Computed values

| Crystal | Symmetry | Case | Functional | Result |
|---|---|---|---|---|
| Lu3RuO7 | Amm2 | - | DFT-r2SCAN | S_vib(50 K) 21 J/(mol K); S_vib(100 K) 68 J/(mol K); S_vib(200 K) 163 J/(mol K); S_vib(298 K) 241 J/(mol K); S_vib(600 K) 408 J/(mol K); S_vib(1000 K) 542 J/(mol K) |
| orthorhombic Sc3Ir | Pnma | - | DFT-r2SCAN | E_above_hull 36 meV per atom; cohesive energy per atom 5.47 eV per atom; density of states at the Fermi energy 0.59 per eV per atom; unrenormalised electronic heat capacity coefficient 5.60 mJ/(mol K²); ρ 6.35 g/cm^3; formation energy with SOC -0.664 eV per atom |
| rhombohedral Hf6InN | R-3 | - | DFT-r2SCAN | E_above_hull 67 meV per atom; cohesive energy per atom 6.22 eV per atom; density of states at the Fermi energy 0.74 per eV per atom; unrenormalised electronic heat capacity coefficient 14.00 mJ/(mol K²); ρ 12.68 g/cm^3; formation energy with SOC -0.553 eV per atom |
| monoclinic PtBi3 | P21/m | - | r²SCAN+rVV10 | E_above_hull 107 meV per atom; cohesive energy per atom 3.54 eV per atom; density of states at the Fermi energy 0.40 per eV per atom; unrenormalised electronic heat capacity coefficient 3.76 mJ/(mol K²); ρ 12.3 g/cm^3; formation energy with SOC -0.042 eV per atom |
| Ba4SrInGa5 | P-6m2 | - | DFT-r2SCAN | E_above_hull 18 meV per atom; cohesive energy per atom 2.93 eV per atom; density of states at the Fermi energy 0.45 per eV per atom; unrenormalised electronic heat capacity coefficient 11.7 mJ/(mol K²); ρ 5.31 g/cm^3 |
| Ir2CoPdSi2 | P3m1 | -1% biaxial strain in the (0001) plane | PBEsol+DMFT | electronic heat capacity coefficient 28.866 mJ/(mol K²) |
| NdAg2Si2 | I4/mmm | - | DFT-r2SCAN | E_above_hull 0.0 meV per atom; density of states at the Fermi energy 0.21 per eV per atom; unrenormalised electronic heat capacity coefficient 2.50 mJ/(mol K²); ρ 7.23 g/cm^3 |
| AlMoO3 | P21/m | - | r²SCAN+U | heat capacity at 50 K and constant volume 7.5 J/(mol K); heat capacity at 100 K and constant volume 26.5 J/(mol K); heat capacity at 200 K and constant volume 64.0 J/(mol K); heat capacity at 298 K and constant volume 87.5 J/(mol K); heat capacity at 600 K and constant volume 112.5 J/(mol K); heat capacity at 1000 K and constant volume 120.0 J/(mol K) |
| Hf3V4P4 | Immm | - | DFT-r2SCAN | E_above_hull 90 meV per atom; cohesive energy per atom 5.72 eV per atom; density of states at the Fermi energy 0.59 per eV per atom; unrenormalised electronic heat capacity coefficient 15.2 mJ/(mol K²); ρ 8.84 g/cm^3; formation energy with SOC -1.054 eV per atom |
| tetragonal CaFeAgP | P4/nmm | - | DFT-r2SCAN | E_above_hull 102 meV per atom; cohesive energy per atom 3.81 eV per atom; density of states at the Fermi energy 0.41 per eV per atom; unrenormalised electronic heat capacity coefficient 3.88 mJ/(mol K²); ρ 5.12 g/cm^3 |
| triclinic BaHfSe3 | P-1 | - | r²SCAN+rVV10 | S_vib(50 K) 46.5 J/(mol K); S_vib(100 K) 102.5 J/(mol K); S_vib(200 K) 178.0 J/(mol K); S_vib(298 K) 225.0 J/(mol K); S_vib(600 K) 311.0 J/(mol K); S_vib(1000 K) 374.5 J/(mol K) |
| tetragonal SrPt2Ge2 | P4/nmm | - | DFT-r2SCAN | E_above_hull 9 meV per atom; cohesive energy per atom 5.03 eV per atom; density of states at the Fermi energy 0.42 per eV per atom; unrenormalised electronic heat capacity coefficient 4.90 mJ/(mol K²); ρ 10.51 g/cm^3; formation energy with SOC -0.827 eV per atom |
| tetragonal YCu4Al2 | I4/mmm | - | DFT-r2SCAN | E_above_hull 19 meV per atom; cohesive energy per atom 4.21 eV per atom; density of states at the Fermi energy 0.37 per eV per atom; unrenormalised electronic heat capacity coefficient 6.09 mJ/(mol K²); ρ 6.40 g/cm^3 |
| orthorhombic Sc3AlC3 | Pmma | - | DFT-r2SCAN | E_above_hull 66 meV per atom; cohesive energy per atom 6.06 eV per atom; density of states at the Fermi energy 0.26 per eV per atom; unrenormalised electronic heat capacity coefficient 4.34 mJ/(mol K²); ρ 3.20 g/cm^3 |
| orthorhombic ScNiGe3 | Cmmm | - | DFT-r2SCAN | E_above_hull 39 meV per atom; cohesive energy per atom 4.53 eV per atom; density of states at the Fermi energy 0.27 per eV per atom; unrenormalised electronic heat capacity coefficient 3.15 mJ/(mol K²); ρ 6.36 g/cm^3 |
| hexagonal Ni5In | P-62m | with the lattice vectors of Cu5In | PBEsol+DMFT | electronic heat capacity coefficient 75.06 mJ/(mol K²) |